DFT results

| Formula | Symmetry | Method | Remark | Total magnetic moment [μB/formula unit] |
|---|---|---|---|---|
| AgCo4MnTe8 | F-43m | DFT-PBEsol | another spin order may be lower | 3.89 |
| intermetallic TaNbNi$_4$Ir$_2$ | Amm2 | DFT-r2SCAN | - | 0.00 |
| intermetallic MnFePt | I4mm | DFT-PBE | - | 0.00 |
| beta-TeO2 | Pbca | r2SCAN+rVV10 | - | 0.00 |
| Hf$_2$Nb$_2$N$_3$ (hafnium niobium nitride) | R$\bar{3}$m | DFT-r2SCAN | - | 0.00 |
| Rh2Be | I4/mmm | DFT-r2SCAN | - | 0.00 |
| Li$_3$Ba$_4$ZrSi$_4$ (lithium barium zirconium silicide) | P$\bar{4}$2m | r2SCAN+rVV10 | - | 0.00 |
| K2Zn(N3)N | C2/m | r2SCAN+rVV10 | - | 0.00 |
| K$_2$Ti$_3$VO$_9$ (potassium titanium vanadium oxide) | C2/m | DFT-r2SCAN | another spin order may be lower | 1.01 |
| F1 Li1 Mn1 Mo1 O4 | Cc | DFT-r2SCAN | - | 0.00 |
| Na$_3$PbCr$_3$O$_8$ (sodium lead chromium oxide) | R$\bar{3}$m | r2SCAN+U | the magnetic order is undecided | 9.0 |
| FeGa2Se3S | P1 | DFT-r2SCAN | - | 0.00 |
| Cl1 P1 Zn2 | P2$_1$2$_1$2$_1$ | DFT-HSE06 | - | 0.00 |
| Ac$_4$NiMn$_3$O$_{12}$ (actinium nickel manganese oxide) | R$\bar{3}$ | r2SCAN+U | - | 13.0 |
| Ta$_8$C$_5$ (tantalum carbide) | P6$_3$mc | DFT-r2SCAN | - | 0.00 |
| Co2 H3 O10 P2 Pb1 | P$\bar{1}$ | r2SCAN+U | - | 0.00 |
| intermetallic CoNi$_4$Cu$_5$ | P$\bar{6}$m2 | DFT-PBE | another spin order may be lower | 1.82 |
| RbAuSe | Cmcm | DFT-r2SCAN | - | 0.00 |
| Ba$_3$FeNb$_2$O$_9$ (barium iron niobium oxide) | P$\bar{3}$m1 | DFT-HSE06 | other calculations of this phase find no net moment | 4.00 |
| ReO$_3$F (rhenium trioxyfluoride) | P2/c | r2SCAN+rVV10 | - | 0.00 |